Q: What does r2SCAN give for tetragonal La2Rh3ZnGe4 in P-4m2 (remark: metallic, and in good metals electrons carry most of the heat)?
A: The bulk over shear modulus is 3.73, the longitudinal sound speed is 4.51 km/s, the transverse sound speed is 2.00 km/s, the mean sound speed is 2.26 km/s, the Debye temperature is 252 K and the minimum lattice thermal conductivity is 0.67 W/(m K).

Task: estimate the r2SCAN result for cubic Au3VSe4 in P-43m (+1.5% biaxial strain parallel to (110)).
Answer: energy relative to the unstrained cell 1.981 meV/atom and mean in-plane stress, positive in tension 0.776 GPa

Q: What does HISS give for triclinic Y2W2Se9 in P-1?
A: The theoretical band gap is 0.78 eV.

Task: estimate the r2SCAN result for rhombohedral Pt3In5 in R-3m.
Answer: bulk modulus 116 GPa